DFT results

* Ba2PtZn7 (P-4m2): r²SCAN resistivity times mean free path along worst axis 23.9 ×10⁻¹⁶ Ω m²
* ZrVAl2 (I4/mmm), on the lattice of TiVAl2: GGA-PBEsol (remark: without LO-TO splitting) highest zone-center phonon 371 cm⁻¹
* ε-Ag3Sn (Pmmn), dilute As solute: r²SCAN (remark: it replaces Sn; with a chemical potential of 0.0 eV for the replaced atom) heat of solution from its element 0.31 eV
* SrCo4B4 (P4_2/n, No. 86): r²SCAN mean Bader charge (Sr) 1.34 e, mean Bader charge (Co) 0.05 e, mean Bader charge (B) -0.38 e